{"formula": "Al₃Ti₄", "sg": "#191", "case": "under +4.5% shear between [11̄00] and [0001]", "xc": "PBEsol+DMFT", "Sommerfeld constant [mJ/(mol K²)]": 11.151}
{"formula": "Al₂C₃V₅", "sg": "#166", "xc": "r2SCAN+DMFT at 600 K with a fixed double counting", "proportion of states on the magnetic ions at the poorer edge of the DMFT band gap, defined as 0 if the gap is absent or set by a broad band [%]": 0.00, "electronic heat capacity coefficient by DMFT [mJ/(mol K²)]": 14.1}
{"formula": "Ba4InTaO8", "sg": "Cmmm", "xc": "r2SCAN, harmonic", "first phonon band gap edge ratio from r2SCAN (upper/lower, 1 when there is no gap)": 1.03, "zero-point vibrational energy (ZPVE) from the r2SCAN meta-GGA [meV atom⁻¹]": 48.0, "vib. entropy (298 K, r2SCAN) [J/(mol K)]": 388}
{"formula": "Lu₂O₂S", "sg": "#164", "xc": "r2SCAN", "phonon entropy at 50 K [J/(mol K)]": 9.5, "phonon entropy at 100 K [J/(mol K)]": 34.5, "phonon entropy at 200 K [J/(mol K)]": 83.0, "phonon entropy at 298 K [J/(mol K)]": 122.0, "phonon entropy at 600 K [J/(mol K)]": 201.0, "phonon entropy at 1000 K [J/(mol K)]": 263.0}
{"formula": "Au₃O₆Sc", "sg": "#2", "xc": "r2SCAN", "phonon entropy at 50 K [J/(mol K)]": 21, "phonon entropy at 100 K [J/(mol K)]": 66, "phonon entropy at 200 K [J/(mol K)]": 150, "phonon entropy at 298 K [J/(mol K)]": 218, "phonon entropy at 600 K [J/(mol K)]": 367, "phonon entropy at 1000 K [J/(mol K)]": 488}
{"formula": "LaNi3CuAl", "sg": "P2/m", "xc": "r2SCAN", "E above hull [meV atom⁻¹]": 22, "cohesive energy of the solid [eV per atom]": 4.60, "density of states at the Fermi level [per eV per atom]": 0.70, "unrenormalised electronic heat capacity coefficient [mJ/(mol K²)]": 9.90, "density ρ [g/cm^3]": 7.46}
{"formula": "Al₇Sr₃Zn₂", "sg": "#166", "xc": "r2SCAN", "E above hull [meV atom⁻¹]": 35, "cohesive energy of the solid [eV per atom]": 3.07, "density of states at the Fermi level [per eV per atom]": 0.36, "unrenormalised electronic heat capacity coefficient [mJ/(mol K²)]": 10.2, "density ρ [g/cm^3]": 3.76}
{"formula": "Al₃C₃Cr₄Mn₂", "sg": "#15", "xc": "r2SCAN", "E above hull [meV atom⁻¹]": 8, "cohesive energy of the solid [eV per atom]": 4.65, "density of states at the Fermi level [per eV per atom]": 0.28, "unrenormalised electronic heat capacity coefficient [mJ/(mol K²)]": 7.8, "density ρ [g/cm^3]": 5.28}
{"formula": "AsBi₂Pd₃", "sg": "#36", "xc": "r2SCAN", "E above hull [meV atom⁻¹]": 10, "cohesive energy of the solid [eV per atom]": 3.60, "density of states at the Fermi level [per eV per atom]": 0.40, "unrenormalised electronic heat capacity coefficient [mJ/(mol K²)]": 5.64, "density ρ [g/cm^3]": 10.95, "E_form (SOC) [eV per atom]": -0.272}
{"formula": "KSi", "sg": "#218", "xc": "r2SCAN", "phonon entropy at 50 K [J/(mol K)]": 10.4, "phonon entropy at 100 K [J/(mol K)]": 28.6, "phonon entropy at 200 K [J/(mol K)]": 55.2, "phonon entropy at 298 K [J/(mol K)]": 73.0, "phonon entropy at 600 K [J/(mol K)]": 106.4, "phonon entropy at 1000 K [J/(mol K)]": 131.6}
{"formula": "Fe₃Si₂Ti", "sg": "#164", "xc": "PBEsol", "remark": "doubtful: differences from other cells or methods may come from unequal k-meshes, smearings or other settings", "third-law entropy at 298.15 K [J/(mol K)]": 113.88}
{"formula": "Ni6Ga2Al", "sg": "C2/m", "xc": "PBEsol+DMFT", "Sommerfeld constant [mJ/(mol K²)]": 19.035}